DFT results

Task: estimate the r2SCAN meta-GGA result for TaCo2B (P21/c).
Answer: unit cell volume 170.9 Å³ and number of atoms in the cell 16

Q: What does SCAN give for Br<sub>3</sub>CK<sub>4</sub>NO (Pnma, No. 62)?
A: The unit cell volume (40 atoms) is 1159 Å³ and the volume per atom is 28.98 Å³.

Task: estimate the rVV10 result for Al<sub>2</sub>MnNi (P4/mmm, No. 123).
Answer: unit cell volume 50.45 Å³ and number of formula units Z 1

Task: estimate the DFT (PBEsol) result for CsKPdC2 (P41212).
Answer: unit cell volume (40 atoms) 1036 Å³

Task: estimate the WC result for GaAl2 (P-3m1).
Answer: unit cell volume 49.87 Å³ and number of atoms in the cell 3

Q: What does HSE06 hybrid DFT give for Ti2AgAl3 (P3m1)?
A: The unit cell volume is 100.9 Å³ and the number of atoms in the cell is 6.

Task: estimate the r2SCAN meta-GGA result for Fe3CrO8 (Cmmm).
Answer: unit cell volume 230.4 Å³ and number of formula units Z 2

Task: estimate the vdW-DF2 result for MgPt4Ni2Pd2 (Imm2) (remark: doubtful).
Answer: unit cell volume (Z = 2) 288.3 Å³ and volume per atom 16.02 Å³